Calculated properties

We ran r2SCAN on TaRhIrAl intermetallic (space group I-4m2) and found that its bulk resistivity times mean free path along the axis where the product is largest is 49.0 ×10⁻¹⁶ Ω m².
When Ni on Al's site in amorphous AlN (mean over sites) is calculated with HSE06 (remark: this method missed its lab check in oxides; a learned potential made the glass; only 3 of 6 sites gave a value), the vertical defect level above E_v, charge state -1 to 0 is 0.42 eV and the vertical charge transition level below the CBM, charge -1 to 0 is 3.16 eV.
We ran PBEsol on MoCoAl2 (space group P4/mmm) (remark: not the ground state; doubtful) and found that its K_0 is 185 GPa.
When the cesium aluminum selenide CsAlSe3 (space group Cc) (+1.6% (001) biaxial strain, out-of-plane dimension fixed) is calculated with HSE06, the average nearest-neighbor distance ⟨d_NN⟩ is 2.654 Å.
When the (0001) surface plane of sodium lead sulfide Na2Pb3S4 (space group R-3m) is calculated with band alignment in G0W0 (on r2SCAN's bands), the surface G₀W₀ ionisation potential (IP) is 3.38 eV and the surface G0W0 electron affinity is 1.71 eV.
When Mo3S7TeV (space group Pm) is calculated with LDA (remark: doubtful: it includes the strain energy of another functional's geometry), the formation energy is -1.0 eV per atom.
We ran r2SCAN on Pt3Ga2Bi intermetallic (space group Cmcm) and found that its nearest-neighbour bond length d(Pt–Ga) is 2.54 Å and its nearest-neighbour bond length d(Pt–Bi) is 2.74 Å.
We ran r2SCAN+rVV10 on CrPS3Se (space group C2/m) (at 600 kelvin) and found that its lattice thermal conductivity along the a axis is 7.1 W/mK, its κ_L along b is 4.5 W/mK and its lattice part of the thermal conductivity along c is 0.98 W/mK.
When VMn2CoIr2Ga2 (space group P-4m2) is calculated with r2SCAN, the size of the Mn NMR quadrupolar coupling C_Q is 3.51 MHz, the position of the highest-frequency peak in the manganese NQR spectrum is 0.936 MHz, the V_zz at the Co nucleus is 0.39 ×10²¹ V/m², the η of the EFG at Co is 0.00, the size of the Co NMR quadrupolar coupling C_Q is 3.93 MHz and the position of the highest-frequency peak in the cobalt NQR spectrum is 0.841 MHz.
We ran r2SCAN+rVV10 on the copper nickel telluride Cu2NiTe3 (space group P2_1/m) and found that its number of electrons in occupied 3d states per Cu atom is 9.7, its occupied Cu 3d band centre relative to E_F is -3.00 eV, its number of electrons in occupied 3d states per Ni atom is 8.9, its occupied Ni 3d band centre relative to E_F is -2.27 eV, its number of electrons in occupied 5s states per Te atom is 1.9 and its occupied Te 5s band centre relative to E_F is -11.56 eV.
We ran r2SCAN on TaNbZn intermetallic (space group Cmme) and found that its width of the energy range where the principal components of Re ε differ in sign is 0.00 eV and its mean ε2 over 800–2500 nm (interband only, no Drude term) is 54.
When MgPd3O6 (space group Cmmm) (at 300 K) is calculated with r2SCAN, the lattice contribution to the thermal conductivity is 26 W/mK, the isotopically pure κ_ph is 27 W/mK, the phonon thermal conductivity for a grain size of 100 nm is 13 W/mK, the thermal diffusivity of the lattice is 9.6 mm²/s, the ρc_v is 2.76 MJ/(m³ K) and the heat-capacity-weighted mean anharmonic linewidth relative to frequency (%) is 1.1.
When N at the S position in niobium trisulfide (space group P2_1/c) (Wyckoff position 4e at (0.13, 0.07, 0.92)) is calculated with r2SCAN+rVV10 with HSE06 band edges, the emission FWHM at room temperature for hole capture in charge state -1 is 0.33 eV.
We ran HSE06 on Rb4Zn9Sb14 (space group P23) and found that its mean atomic volume is 30 Å³ per atom.
When Ge33Sb24Se24S19 glass is calculated with r2SCAN with HSE06's shift (remark: a learned potential made the glass), the n(1550 nm) is 3.957.
When Ti5VNiPd intermetallic (space group Pmm2) is calculated with HSE06, the density of states N(E) averaged over approximately E_F ± 0.2 eV is 0.664 states/eV per atom.
When BrHPaSe (space group R3m) is calculated with r2SCAN+rVV10, the bulk resistivity times mean free path along the axis where the product is largest is 248 ×10⁻¹⁶ Ω m² and the spin polarization of the current is 100 %.
We ran r2SCAN on pyrochlore cadmium pyrotantalate and found that its rigidity modulus is 94 GPa and its Young's modulus E is 239 GPa.
We ran r2SCAN on Y2AlSn intermetallic (space group P2_1/m) and found that its formation energy is -0.7 eV per atom.
We ran LDA on BeMg3S3Se (space group R3m) and found that its formation energy is -1.3 eV per atom.
We ran r2SCAN+rVV10 on La2O3-TiO2-Y2O3 glass (39.3 mol% La2O3 and 8.9 mol% Y2O3, balance TiO2) (remark: a learned potential made the glass) and found that its average Born dynamical charge of lanthanum is 4.21 e, its average Born dynamical charge of oxygen is -2.51 e, its average Born dynamical charge of titanium is 4.30 e and its average Born dynamical charge of yttrium is 3.88 e.
When the zirconium ruthenium antimonide Zr2RuSb2 (space group F-43m) is calculated with a learned potential, on slabs that it relaxed and DFT didn't, the average surface energy of the equilibrium crystal shape from slabs relaxed with a machine-learned potential rather than DFT is 1.57 J/m², the relative area of the predominant {hkl} family on the equilibrium crystal shape (ECS), from MLIP-optimized slabs without DFT reoptimization is 39 %, the flatness of the Wulff construction from slabs optimized with a machine-learned interatomic potential and not with DFT is 1, the equilibrium morphology elongation (slabs optimised with an ML potential, not with DFT) is 1 and the Wulff particle sphericity Ψ (surface slabs relaxed by a machine-learning force field, not DFT) is 0.96.
When AsCaO6Pd (space group P312) is calculated with r2SCAN, the size of the As NMR quadrupolar coupling C_Q is 16.9 MHz, the position of the highest-frequency peak in the arsenic NQR spectrum is 8.43 MHz, the V_zz at the O nucleus is -9.78 ×10²¹ V/m², the η of the EFG at O is 0.85, the size of the O NMR quadrupolar coupling C_Q is 6.06 MHz and the position of the highest-frequency peak in the oxygen NQR spectrum is 1.64 MHz.
We ran r2SCAN+rVV10 on C12H19BO3 (space group P-1) and found that its number of electrons in occupied 2p states per O atom is 4.7 and its VBM-referenced center of mass of the occupied O 2p partial DOS is -4.72 eV.